Q: What does r2SCAN with the coupling to phonons give for B1 TiC (spin-orbit: if heavy)?
A: The electronic heat capacity coefficient calculated with r2SCAN, after any correction for spin-orbit interaction is 0.71 mJ/(mol K²).
Experiment gives TiC (Fm-3m) a Sommerfeld coefficient of 0.51 mJ/(mol K²) (B1 (NaCl type)).

Task: estimate the PBEsol+DMFT result for a (110)-oriented ScV2 surface in I4/mmm, tetragonal (9.0 Å film).
Answer: γ 11.382 mJ/(mol K²)

Task: estimate the r2SCAN meta-GGA result for La2Cu3Ga4Sn in P-4m2.
Answer: distance to the convex hull 41 meV per atom, E_coh 3.93 eV atom⁻¹, density of states at the Fermi level 0.37 per eV per atom, bare Sommerfeld coefficient 8.6 mJ/(mol K²), crystal density 7.40 g/cm³ and formation energy E_f calculated with spin–orbit coupling (SOC) -0.518 eV atom⁻¹

Q: What does PBEsol+DMFT give for a (11-20)-oriented CuO2Br surface in R-3m, rhombohedral (6.3 Å film)?
A: The γ is 9.724 mJ/(mol K²).

Q: What does r2SCAN meta-GGA give for TiNi3Ge2 in P63/mmc, hexagonal?
A: The distance to the convex hull is 81 meV per atom, the E_coh is 4.82 eV atom⁻¹, the density of states at the Fermi level is 0.68 per eV per atom, the bare Sommerfeld coefficient is 9.60 mJ/(mol K²) and the crystal density is 8.14 g/cm³.

Q: What does r2SCAN+rVV10 give for La2O3–SiO2–Al2O3 glass (28.7 mol% La2O3, 52.9 mol% SiO2, 18.4 mol% Al2O3) (remark: a learned potential made the glass)?
A: The vibrational entropy at room temperature is 2.24 k_B per atom and the zero-point energy (ZPE) is 81.3 meV per atom.

Q: What does r2SCAN meta-GGA give for Li2BaCaP2 in P-3m1, trigonal?
A: The phonon entropy Sph(50 K) is 18.0 J/(mol K), the phonon entropy Sph(100 K) is 55.8 J/(mol K), the phonon entropy Sph(200 K) is 124.8 J/(mol K), the phonon entropy Sph(298 K) is 175.8 J/(mol K), the phonon entropy Sph(600 K) is 274.2 J/(mol K) and the phonon entropy Sph(1000 K) is 349.2 J/(mol K).

Q: What does r2SCAN+rVV10 give for In3Bi in I4/mmm, tetragonal?
A: The distance to the convex hull is 56 meV per atom, the E_coh is 2.59 eV atom⁻¹, the density of states at the Fermi level is 0.43 per eV per atom, the bare Sommerfeld coefficient is 4.04 mJ/(mol K²), the crystal density is 8.31 g/cm³ and the formation energy E_f calculated with spin–orbit coupling (SOC) is 0.035 eV atom⁻¹.

Q: What does r2SCAN meta-GGA give for Ir3S4 in C2/m, monoclinic?
A: The distance to the convex hull is 9 meV per atom, the E_coh is 5.21 eV atom⁻¹, the density of states at the Fermi level is 0.16 per eV per atom, the bare Sommerfeld coefficient is 2.73 mJ/(mol K²), the crystal density is 10.39 g/cm³ and the formation energy E_f calculated with spin–orbit coupling (SOC) is -0.463 eV atom⁻¹.

Q: What does PET-OMAD-S (machine-learned potential) give for NaBaP in P-62m, hexagonal?
A: The lowest optical phonon frequency at Γ (imaginary shown as negative) is 64.93 cm⁻¹, the mean coefficient of linear thermal expansion at room temperature is 15.55 ppm/°C, the Grüneisen γ(300 K) is 1.108, the isobaric heat capacity at room temperature is 73.05 J/(mol K) and the standard entropy at 298.15 K is 115.89 J/(mol K).

Q: What does PBEsol+DMFT give for CaCu5-type LaNi5?
A: The γ is 40.740 mJ/(mol K²).
Experimentally, it has a Sommerfeld coefficient of 36.48 mJ/(mol K²) (Haucke compound, polycrystal, low-temperature calorimetry).

Q: What does PBEsol+DMFT give for Ir2Co5NiGe4 in Fmm2, orthorhombic?
A: The γ is 77.58 mJ/(mol K²).